Calculated properties

Task: estimate the DFT-r2SCAN result for Ba2AlH7 in C2/c.
Answer: shear modulus 19.7 GPa, Young's modulus 49.7 GPa, Poisson ratio 0.26, density 3.64 g/cm³, hydrostatic bulk modulus 34.1 GPa and universal anisotropy index 0.51

Q: What does DFT-r2SCAN give for Cd2ScSbO6 in R3?
A: The shear modulus is 80.1 GPa, the Young's modulus is 207 GPa, the Poisson ratio is 0.29, the density is 6.64 g/cm³, the hydrostatic bulk modulus is 163 GPa and the universal anisotropy index is 0.21.